First-principles data

compound & space group & case & method & result \\
\hline
LuGaGe & Cmcm & element: Ge & PBEsol, harmonic, at constant volume & harmonic Cv(298 K) from PBEsol 72.3 J/(mol K) \\
Cs6HgBiF2 & Fm-3m & - & PBEsol, quasi-harmonic to first order, at constant pressure & Cp at room temperature (PBEsol) 266 J/(mol K) \\